Simulation summary

## Zr4FePt (I422)
r2SCAN meta-GGA results
density of states at the Fermi level with spin-orbit coupling: 1.01 per eV per atom
E_coh with spin-orbit coupling: 5.77 eV per atom

## C19H14ClCuN3O (P-1, no. 2)
r2SCAN+rVV10 results
2p orbital population per N atom (occupied states): 3.4
VBM-referenced center of mass of the occupied N 2p partial DOS: -5.20 eV
1s orbital population per H atom (occupied states): 0.7
VBM-referenced center of mass of the occupied H 1s partial DOS: -6.13 eV
3d orbital population per Cu atom (occupied states): 9.3
VBM-referenced center of mass of the occupied Cu 3d partial DOS: -2.41 eV

## NaCaDyF6 (P3)
r2SCAN meta-GGA results
me*: 0.59 mₑ

## IrTl2KBr8 (P2/m, no. 10)
r2SCAN+rVV10 results
mean Bader effective charge QB of K: 0.85 e
mean Bader effective charge QB of Tl: 0.80 e
mean Bader effective charge QB of Ir: 0.77 e
mean Bader effective charge QB of Br: -0.40 e

## Hg2Cd2SeTe3 (P3m1, no. 156)
MACE-MPA-0 (machine-learned potential) results
ΔEf: -0.35 eV per atom

## Fe4LaP12 (Im-3, no. 204)
r2SCAN meta-GGA results
imaginary part of the interband dielectric function at 3 eV: 18
imaginary part of the interband dielectric function at 5 eV: 18

## I41md tantalum phosphide (101) on an I41/amd yttrium phosphate (100) substrate
r2SCAN+rVV10 results
remark: this method failed a lab check: work of separation
ideal work of separation: 1.36 J/m^2

## RhHfSi (Pnma, no. 62), (001) face, d_slab = 11.1 Å
MS0 results
density of states N(E) averaged over approximately EF ± 0.2 eV: 0.753 states/eV per atom